Calculated properties

Formula; Symmetry; Functional; Absorptance averaged over the solar spectrum in the opaque limit [%]; Spectral width of the indefinite-permittivity range [eV]; Mean imaginary part of the interband dielectric function from 800 to 2500 nm
Ir2Te2BrCl; Pmm2; r2SCAN+rVV10; 58; 1.12; 21